First-principles data

| Formula | Space group | Functional | Result | measured |
|---|---|---|---|---|
| palladium platinum gold telluride (PdPtAuTe4) | #74 | r2SCAN+rVV10 | energy above hull (E_hull) 67 meV per atom; cohesive energy (E_coh) 3.75 eV atom⁻¹; density of states at the Fermi energy 0.35 per eV per atom; γ_band 5.88 mJ/(mol K²); ρ 9.13 g/cc; heat of formation with spin-orbit effects included -0.251 eV atom⁻¹ | - |
| scandium titanium vanadium oxide (Sc2TiVO6) | #146 | r2SCAN+U | vibrational contribution to the entropy at 50 K 4 J/(mol K); vibrational contribution to the entropy at 100 K 26 J/(mol K); vibrational contribution to the entropy at 200 K 95 J/(mol K); vibrational contribution to the entropy at 298 K 162 J/(mol K); vibrational contribution to the entropy at 600 K 312 J/(mol K); vibrational contribution to the entropy at 1000 K 433 J/(mol K) | - |
| hafnium metal (Hf) | #63 | r²SCAN | energy above hull (E_hull) 47 meV per atom; cohesive energy (E_coh) 6.31 eV atom⁻¹; density of states at the Fermi energy 0.94 per eV per atom; γ_band 2.22 mJ/(mol K²); ρ 13.36 g/cc; heat of formation with spin-orbit effects included 0.049 eV atom⁻¹ | Hf (P63/mmc): Sommerfeld coefficient = 2.16 mJ/(mol K²) (normal state, critically selected value, low-temperature calorimetry); Hf (α, A3, P63/mmc): cohesive energy = 148 kcal/mol (heat of sublimation at 298 K); Hf (α, hexagonal, P63/mmc): density = 13.31 g/cm³ (293 K) |
| LiRhPdIn | F-43m | r²SCAN | energy above hull (E_hull) 0.0 meV per atom; cohesive energy (E_coh) 3.90 eV atom⁻¹; density of states at the Fermi energy 0.26 per eV per atom; γ_band 2.44 mJ/(mol K²); ρ 9.15 g/cc | - |
| hafnium zirconium lead carbide (HfZr3Pb2C2) | #156 | r²SCAN | energy above hull (E_hull) 0.0 meV per atom; cohesive energy (E_coh) 6.32 eV atom⁻¹; density of states at the Fermi energy 0.40 per eV per atom; γ_band 7.60 mJ/(mol K²); ρ 9.99 g/cc; heat of formation with spin-orbit effects included -0.785 eV atom⁻¹ | - |
| intermetallic RhZn3 | #221 | r²SCAN | energy above hull (E_hull) 25 meV per atom; cohesive energy (E_coh) 2.82 eV atom⁻¹; density of states at the Fermi energy 0.47 per eV per atom; γ_band 4.44 mJ/(mol K²); ρ 9.24 g/cc | - |
| strontium aluminum phosphide (Sr3Al5P) | #59 | PET-MAD, harmonic, on a structure that the potential relaxed and DFT didn't | edge ratio ν_high/ν_low of the lowest-lying vibrational band gap predicted by an ML potential (1 for a gapless spectrum) 1.13; zero-point vibrational energy (ZPVE) from a machine-learning interatomic potential 34.4 meV per atom; vibrational contribution to the entropy at T = 298 K (ML potential) 287.1 J/(mol K) | - |
| cesium potassium aluminum chloride (Cs2KAlCl6) | #225 | PBEsol | lowest zone-center optical phonon frequency (negative if imaginary) 15.05 cm-1; αV/3 (300 K) 40.71 ×10⁻⁶ K⁻¹; macroscopic Grüneisen parameter at 300 K 1.919; Cp at 300 K 253.0 J/(mol K); S at 298.15 K 437.0 J/(mol K) | - |